Calculated properties

CsNaTe (space group P-6m2) / DFT (r2SCAN) / unit-cell volume (Z = 1): 130.0 Å³
Li<sub>3</sub>Zn (space group Fm-3m) / r2SCAN+rVV10 / unit-cell volume: 259.5 Å³ / number of formula units Z: 4
O<sub>16</sub>RbV<sub>8</sub> (space group P-1) / PBE+U / unit-cell volume: 307.0 Å³ / number of atoms in the cell: 25
Ge (space group P-62m) / DFT (r2SCAN) / unit-cell volume: 169.7 Å³ / number of atoms in the cell: 9
stannite-type Cu<sub>2</sub>FeGeSe<sub>4</sub> / DFT (r2SCAN) / unit-cell volume: 346.1 Å³ / number of atoms in the cell: 16 / volume per atom: 21.63 Å³
Pd<sub>2</sub>PtZr (space group P4/mmm) / DFT (r2SCAN) / unit-cell volume: 64.56 Å³ / number of atoms in the cell: 4 / volume per atom: 16.14 Å³
Ti3S2Te4 (space group P3m1) / r2SCAN+D3(BJ) / unit-cell volume (Z = 1): 220.6 Å³ / volume per atom: 24.51 Å³
AgAl<sub>6</sub>CuW<sub>4</sub> (space group C2/m) / hybrid DFT (HSE06) / unit-cell volume: 359.6 Å³ / number of formula units Z: 2
In<sub>3</sub>Pd<sub>2</sub> (space group C2/m) / SevenNet-l3i5 (machine-learned potential) / unit-cell volume (Z = 2): 208.1 Å³
CsSeF6 (space group R-3m) / DFT (r2SCAN) / unit-cell volume (hexagonal axes): 437.8 Å³ / number of atoms in the cell: 24
ordered Sc<sub>0.5</sub>Al<sub>0.5</sub>N (space group R-3m) / DFT (r2SCAN) / unit-cell volume (hexagonal axes, 12 atoms): 118.2 Å³ / volume per atom: 9.853 Å³
Ru2Ni4AlGe5 (space group I4/mmm) / r2SCAN+rVV10 / unit-cell volume: 302.7 Å³ / number of formula units Z: 2 / volume per atom: 12.61 Å³
ordered Fr<sub>3</sub>OI<sub>0.5</sub>Br<sub>0.5</sub> (space group P-6m2) / DFT (r2SCAN) / unit-cell volume: 422.5 Å³ / number of atoms in the cell: 10
Al<sub>6</sub>Sc<sub>2</sub>Y (space group P6/mmm) / hybrid DFT (HSE06) / unit-cell volume (Z = 1): 173.0 Å³ / volume per atom: 19.23 Å³
rock-salt BiSe / DFT-PBE / unit-cell volume (Z = 4): 234.1 Å³
MgO<sub>6</sub>Si<sub>2</sub>Zn (space group C2/c) / DFT (r2SCAN) / unit-cell volume: 434.3 Å³ / number of formula units Z: 4 / volume per atom: 10.86 Å³
HfPtSi (space group Pnma) / DFT (r2SCAN) / unit-cell volume (12 atoms): 191.5 Å³ / volume per atom: 15.96 Å³
AgK<sub>5</sub>O<sub>2</sub>Pd (space group P4/mmm) / DFT-PBEsol / unit-cell volume (Z = 1): 256.7 Å³
CdI2-type S<sub>2</sub>Si / DFT (LDA) / unit-cell volume (3 atoms): 52.17 Å³
CrO<sub>4</sub>V (space group I4<sub>1</sub>md) / r2SCAN+U / unit-cell volume: 234.7 Å³ / number of atoms in the cell: 24
C<sub>24</sub>H<sub>12</sub>F<sub>8</sub>I<sub>2</sub>N<sub>6</sub>O<sub>2</sub> (space group P-1) / r2SCAN+rVV10 / unit-cell volume: 615.6 Å³ / number of atoms in the cell: 54
CuPdSe<sub>4</sub> (space group P2/m) / hybrid DFT (HSE06) / unit-cell volume: 132.3 Å³ / number of atoms in the cell: 6
Mo<sub>3</sub>S<sub>3</sub>Se<sub>5</sub>W (space group P3m1) / PBE+D3(BJ) / unit-cell volume: 225.2 Å³ / number of formula units Z: 1
rock-salt SbY / BLYP / unit-cell volume (8 atoms): 251.2 Å³
C<sub>6</sub>NbSi<sub>5</sub> (space group P3m1) / DFT-PBEsol / unit-cell volume (12 atoms): 131.6 Å³
Mn6BSi2 (space group P-62m) / SOGGA / unit-cell volume (Z = 1): 93.03 Å³ / volume per atom: 10.34 Å³
SSeSn<sub>2</sub> (space group P4/mmm) / DFT-PBE / unit-cell volume: 105.4 Å³ / number of formula units Z: 1
Ag<sub>2</sub>AlSr (space group R-3m) / DFT (r2SCAN) / unit-cell volume (hexagonal axes, 12 atoms): 296.3 Å³
CaPt<sub>2</sub>Y (space group Fm-3m) / r2SCAN+SOC / unit-cell volume: 332.2 Å³ / number of formula units Z: 4
As<sub>2</sub>CCa<sub>5</sub> (space group P2<sub>1</sub>/m) / DFT (r2SCAN) / unit-cell volume (64 atoms): 1651 Å³ / volume per atom: 25.79 Å³
zinc-blende GaAs (space group F-43m) / MS2 / unit-cell volume: 183.9 Å³ / number of atoms in the cell: 8 / volume per atom: 22.99 Å³
C<sub>4</sub>HfMoTi<sub>2</sub> (space group P2/m) / DFT (r2SCAN) / unit-cell volume: 85.66 Å³ / number of atoms in the cell: 8 / volume per atom: 10.71 Å³